DFT results

[r²SCAN+SOC] manganese gallium nitride (Mn7GaN2) in No. 123: magnetic anisotropy constant = -0.37 MJ/m³, magnetic anisotropy energy = -0.041 meV per magnetic atom, spin magnetisation = 0.93 T [expt.: Mn3.5Ga0.5N (alloy, perovskite, Pm-3m): saturation moment per atom 0.143 μB (0 K)]
[r²SCAN+rVV10] rubidium lanthanum tin selenide (RbLaSnSe3) in No. 11: electrons per atom (filled shells, Rb 4p) = 6.0, band centre from the valence band top (filled shells, Rb 4p) = -11.06 eV, electrons per atom (filled shells, La 5d) = 1.8, electrons per atom (filled shells, La 4f) = 0.2, band centre from the valence band top (filled shells, La 4f) = -1.36 eV, electrons per atom (filled shells, Sn 5s) = 1.7
[r2SCAN meta-GGA] Ag3AsSe3 in No. 161, (11-20) slab, Se termination above half a plane of As and Ag: empty surface states below conduction bottom = 0.97 eV, tensile surface stress averaged over directions = 0.4 N/m
[r²SCAN+SOC] Cu2HfTe2Se in No. 12: r2SCAN gap with the coupling = 0.39 eV
[HSE06 hybrid DFT] potassium zinc bromide (K3ZnBr5) in No. 140: theoretical least direct gap = 4.89 eV, theoretical band gap with spin-orbit coupling = 4.66 eV
[r²SCAN with hybrid band edges] amorphous HfO2 on InAs (remark: a learned potential made the glass; this method failed its lab check): electron barrier = 3.348 eV, hole barrier = 2.649 eV
[HSE06 hybrid DFT] TbMoO4Cl in No. 12, holes: Seebeck coefficient at 900 K (doping 1e+18 per cm³) = 763 μV/K, Seebeck coefficient at 900 K (doping 1e+19 per cm³) = 565 μV/K, Seebeck coefficient at 900 K (doping 1e+20 per cm³) = 365 μV/K, Seebeck coefficient at 900 K (doping 1e+21 per cm³) = 159 μV/K
[r2SCAN meta-GGA] zirconium indium nitride (Zr2InN) in No. 160: density = 7.387 g/cm³, mean distance to the nearest neighbour = 2.483 Å, lattice constant a = 3.283 Å, lattice constant c = 22.49 Å, mean distance from the Zr site to its 3 nearest neighbours = 2.274 Å [expt.: Zr2InN (hexagonal, P63/mmc): density 7.53 g/cm³ (X-ray density)]
[r2SCAN meta-GGA] dysprosium palladium silicide (DyPd2Si) in No. 62 (remark: 4f levels left out): theoretical band gap = 0.0 eV
[r2SCAN meta-GGA] Zr-Cu compound Zr3Cu in No. 123: mean phonon frequency (Zr) = 141 cm-1, mean phonon frequency (Cu) = 105 cm-1
[r²SCAN+rVV10] BaSiN2(010)/RbHgF3(110) interface: work of separation = 1.04 J/m², shortest distance across = 2.57 Å, interface dipole = -3.21 eV
[r2SCAN meta-GGA] calcium bismuth oxide (Ca4Bi6O13) in No. 38: volume = 16 Å³ per atom
[r²SCAN with HSE06 band edges] magnesium tungsten nitride (Mg3WN4) in No. 31, nitrogen interstitial (N(i)) (remark: further charges may be stable): transition level above valence band (0/-1) = 2.88 eV, transition level below conduction band (0/-1) = 1.94 eV, transition level above valence band (-1/-3) = 4.07 eV, transition level below conduction band (-1/-3) = 0.75 eV
[r2SCAN meta-GGA] aluminum phosphide (AlP3) in No. 166: field gradient Vzz (Al) = 0.91 ×10²¹ V/m², field gradient's asymmetry (Al) = 0.00, quadrupole coupling size (Al) = 3.23 MHz, highest NQR line (Al) = 0.970 MHz, field gradient Vzz (P) = -6.84 ×10²¹ V/m², field gradient's asymmetry (P) = 0.61
[r²SCAN+rVV10 with HSE06 band edges] bilayer with BiI3 on top of PtSTe: electron barrier from the lower sheet into the upper = -0.873 eV
[r²SCAN+rVV10] alpha-Zr2N2S: density = 5.56 g/cm³, energy above competing phases = 11 meV/atom, cohesive energy = 6.95 eV/atom